{"compound": "Cs2Te2", "space_group": "Pbam, No. 55", "method": "r2SCAN with spin–orbit coupling", "remark": "The undoped crystal's own electrons and holes change the coefficient by 10 μV/K or more up to 10¹⁸ per cm³ at 900 K, and the second set's often at heavier doping and lower temperature too. Those values hang on the gap, and on giving electrons and holes the same relaxation time. r2SCAN usually makes a gap too narrow. HSE06 gives these bands a gap of 1.74 eV", "undoped Seebeck coefficient with scattering by density of states (600 K) [μV/K]": 578, "undoped Seebeck coefficient with scattering by density of states (900 K) [μV/K]": 296}
{"compound": "Sc2MgPd", "space_group": "P4/mmm", "method": "r²SCAN", "elastic constant (C11) [GPa]": 125, "elastic constant (C12) [GPa]": 59.9, "elastic constant (C13) [GPa]": 55.1, "elastic constant (C33) [GPa]": 69.3, "elastic constant (C44) [GPa]": 46.5, "elastic constant (C66) [GPa]": 41.0}
{"compound": "Tl2Sc2PaSe6", "space_group": "C2/m, No. 12", "method": "r2SCAN+rVV10", "energy above hull [meV/atom]": 24, "cohesive energy [eV/atom]": 4.77, "density [g/cm³]": 6.26, "formation energy with spin-orbit coupling [eV/atom]": -1.453}
{"compound": "Fe13Si3", "space_group": "Amm2, No. 38", "method": "r²SCAN", "states at the Fermi level per eV per atom of its element (Fe 3d)": 0.46, "states at the Fermi level per eV per atom of its element (Si 3p)": 0.16}
{"compound": "(001)-oriented K5Sr2O2 surface", "space_group": "I-42m, No. 121", "system": "different surface termination", "method": "r²SCAN", "surface energy [J/m2]": 0.11}
{"compound": "Ca2Mg5Ag5", "space_group": "Pmmm, No. 47", "method": "r²SCAN", "colour CIELAB (L*)": 90, "colour CIELAB (a*)": 2, "colour CIELAB (b*)": 5, "colour CIELAB (C*)": 5}
{"compound": "RbAmTe2", "space_group": "P63/mmc", "method": "HSE06", "calculated band gap [eV]": 0.43}
{"compound": "SiGeO4", "space_group": "I-4", "system": "+1.8% shear strain between [100] and [001]", "method": "r²SCAN", "energy relative to the unstrained cell [meV/atom]": 0.432, "shear stress [GPa]": 0.397}
{"compound": "HfPd7Ge2", "space_group": "I4/mmm, No. 139", "method": "r²SCAN", "electrons per atom (filled shells, Hf 5d)": 2.7, "band centre from the Fermi level (filled shells, Hf 5d) [eV]": -3.46, "electrons per atom (filled shells, Pd 4d)": 9.3, "band centre from the Fermi level (filled shells, Pd 4d) [eV]": -3.57, "electrons per atom (filled shells, Ge 4s)": 1.4, "band centre from the Fermi level (filled shells, Ge 4s) [eV]": -9.48}
{"compound": "RhIrO4", "space_group": "Cmmm, No. 65", "method": "r²SCAN", "states at the Fermi level per eV per atom of its element (Rh 4d)": 0.50, "states at the Fermi level per eV per atom of its element (Ir 5d)": 0.76, "states at the Fermi level per eV per atom of its element (O 2p)": 0.27}
{"compound": "Re2B3", "space_group": "R-3m, No. 166", "method": "r2SCAN+rVV10", "bulk modulus [GPa]": 353}
{"compound": "wurtzite-derived Mg2SbN3", "space_group": "Cmc21", "system": "self-trapped electron", "method": "r²SCAN", "remark": "no self-trapped carrier was found", "trapping energy [eV]": 0.00}
{"compound": "Be2Ge2P3Sb", "space_group": "C2, No. 5", "method": "PBEsol", "energy of formation [eV/atom]": -0.15}
{"compound": "Pr3GaO6", "space_group": "Cmc21, No. 36", "method": "HSE06 with spin-orbit coupling where it matters, over all directions", "remark": "without spin-orbit coupling", "mean electron mass [m_e]": 0.49}
{"compound": "RbInOSe", "space_group": "Pmc21, No. 26", "method": "r2SCAN+rVV10", "electron density of states mass [m_e]": 0.30, "effective density of conduction states at 300 K [per cm³]": 4.2e+18, "distance to the next conduction band [eV]": 1.99, "hole mass [m_e]": 1.6, "hole density of states mass [m_e]": 2.4, "effective density of valence states at 300 K [per cm³]": 9.3e+19}
{"compound": "NbPt", "space_group": "Pmma, No. 51", "method": "r²SCAN", "lowest optical phonon at the zone centre (negative if imaginary) [cm⁻¹]": 84.26}
{"compound": "Ca3MnN4", "space_group": "Pnma, No. 62", "method": "r²SCAN", "electrons per atom (filled shells, Mn 3d)": 5.1, "band centre from the Fermi level (filled shells, Mn 3d) [eV]": -4.67, "electrons per atom (filled shells, N 2p)": 4.4, "band centre from the Fermi level (filled shells, N 2p) [eV]": -3.34}
{"compound": "CdSiAsP", "space_group": "Cc", "method": "r2SCAN with spin–orbit coupling", "undoped Seebeck coefficient with scattering by density of states (900 K) [μV/K]": -479}
{"compound": "tetragonal YSi2 (101) with a Mn2Au (103) overlayer", "method": "r2SCAN+rVV10", "work of separation [J/m²]": 2.44, "shortest distance across [Å]": 2.40, "contact potential [eV]": 1.07}
{"compound": "YScO2Te", "space_group": "P21/m, No. 11", "system": "p-type transport", "method": "HSE06 with spin–orbit coupling", "Seebeck coefficient at 600 K (doping 1e+18 per cm³) [μV/K]": 587, "Seebeck coefficient at 600 K (doping 1e+19 per cm³) [μV/K]": 390, "Seebeck coefficient at 600 K (doping 1e+20 per cm³) [μV/K]": 201, "Seebeck coefficient at 600 K (doping 1e+21 per cm³) [μV/K]": 45}
{"compound": "Cs2NbCl4F2", "space_group": "C2/m, No. 12", "method": "r2SCAN+rVV10", "net moment [μB/atom]": 0.00}
{"compound": "InAlO3", "space_group": "P63/mmc, No. 194", "system": "vacancy on the Al sublattice (V_Al)", "method": "r2SCAN with HSE06 band edges", "remark": "further charges may be stable", "transition level above valence band (+2/0) [eV]": 0.62, "transition level below conduction band (+2/0) [eV]": 3.44, "transition level above valence band (-2/-3) [eV]": 2.71, "transition level below conduction band (-2/-3) [eV]": 1.35}
{"compound": "ZnZrNb2O8", "space_group": "P2", "system": "Nd on Zn's site, in the growth that favours it most", "method": "r2SCAN with HSE06 band edges", "remark": "further charges may be stable", "formation energy with Fermi level at valence band top (charge +1) [eV]": -2.91, "formation energy with Fermi level at valence band top (charge 0) [eV]": 1.25}
{"compound": "Nb3V8Al", "space_group": "P3m1, No. 156", "method": "r²SCAN", "permittivity at 633 nm (ε1)": -0.40, "permittivity at 633 nm (ε2)": 32}
{"compound": "Fe3Ni13", "space_group": "Im-3m, No. 229", "method": "r²SCAN", "bulk modulus [GPa]": 212}
{"compound": "ZnCd5B2P2O14", "space_group": "P1", "method": "PBEsol", "energy of formation [eV/atom]": -1.85}
{"compound": "Ta14WFe", "space_group": "Cmmm", "method": "r²SCAN", "sizes of spin moments (with spin-orbit coupling, Fe) [μB]": 2.00}
{"compound": "ZnMnSnS4", "space_group": "Imma", "method": "r²SCAN", "log moment slope with log volume": 0.18, "hydrostatic bulk modulus [GPa]": 73.9}
{"compound": "Sr3MgGe2O8", "space_group": "C2/c, No. 15", "system": "T/K = 300", "method": "r²SCAN", "cubic forces at classical thermal displacements percent of harmonic": 16, "four phonon percent of heat carrying phonons scattering": 18, "tunnelling percent of conductivity": 41}
{"compound": "HfPdAg", "space_group": "I4mm", "method": "BLYP", "density of states within about 0.2 eV of the Fermi level [states/eV per atom]": 0.399, "mean Fermi velocity [10⁵ m/s]": 5.177}
{"compound": "W2Mo2GeSi7", "space_group": "Cm, No. 8", "method": "r²SCAN", "lattice constant a [Å]": 9.084, "lattice constant b [Å]": 9.110, "lattice constant c [Å]": 4.541}
{"compound": "TaW", "space_group": "Fd-3m, No. 227", "method": "r²SCAN", "energy of formation [eV/atom]": -0.07}